crystal  space group  theory  remark  result
BaAuIn2  Cmcm  DFT-PBE  -  net magnetic moment 0.00 μB per formula unit
monoclinic CsC4Bi2Se  P2/m, no. 10  r2SCAN+rVV10  -  net magnetic moment per formula unit 0.00 μB
orthorhombic BaZnCl4  Pnna, no. 52  DFT-HSE06  -  total magnetic moment 0.00 μB per formula unit
trigonal Hg2Hf2Zr2N3  P-3m1, no. 164  DFT-r2SCAN  -  total magnetic moment 0.00 μB per formula unit
trigonal SrTaAsO6  P312, no. 149  DFT-PBE  -  magnetic moment 0.00 μB per formula unit
triclinic C20H20Cl2CoN4O10  P-1, no. 2  r2SCAN+rVV10  -  net moment per formula unit 3.00 μB
orthorhombic Mn4SSe3  Amm2, no. 38  DFT-HSE06  not the ground state  magnetic moment 20.00 μB per formula unit
rhombohedral CsLiCd3Te4  R3m, no. 160  r2SCAN+rVV10  -  total spin moment 0.00 μB per formula unit
monoclinic CoZr3S6  Pc, no. 7  DFT-r2SCAN  -  net moment per formula unit 0.00 μB
monoclinic CaScCF  C2/m, no. 12  DFT-r2SCAN  -  net moment 0.00 μB per formula unit
rhombohedral CaGa2I6  R-3, no. 148  r2SCAN+rVV10  -  total magnetic moment 0.00 μB per formula unit
rhombohedral AgCo4NiGa2  R-3m, no. 166  DFT-PBEsol  another spin order may be lower  net magnetic moment per formula unit 3.86 μB
orthorhombic magnesium manganese(III) oxide  Cmcm, no. 63  DFT-HSE06  another spin order may be lower  net magnetic moment 8.00 μB per formula unit
orthorhombic TiCoIrAl  Pmmm, no. 47  PBEsol+SOC  another spin order may be lower  magnetic moment 0.90 μB per formula unit
Na3FeO2  Fmmm  DFT-r2SCAN  -  total spin moment 0.00 μB per formula unit
monoclinic MnSc2Hf2N5  C2/m, no. 12  DFT-r2SCAN  -  net moment per formula unit 0.00 μB
In2Sb2Te3  R-3m  rev-vdW-DF2  -  magnetic moment 0.00 μB per formula unit
cubic CuTcO4  Fd-3m, no. 227  DFT-r2SCAN  -  net magnetic moment per formula unit 0.00 μB
tetragonal ScThN3  P4/mbm, no. 127  DFT-r2SCAN  -  magnetic moment 0.00 μB/formula unit
tetragonal Ba3Ag2  I4/mmm, no. 139  r2SCAN+rVV10  -  magnetic moment 0.00 μB per formula unit
orthorhombic SrO3  Aea2, no. 41  r2SCAN+rVV10  -  magnetic moment 0.00 μB/formula unit
rhombohedral MgSn2O3  R-3, no. 148  DFT-r2SCAN  -  total magnetic moment per formula unit 0.00 μB
Fe2Pt3PdNi2  Pmm2  DFT-r2SCAN  another spin order may be lower  net magnetic moment 9.96 μB per formula unit
monoclinic boron trisulfide  Cc, no. 9  DFT-r2SCAN  -  magnetic moment 0.00 μB/formula unit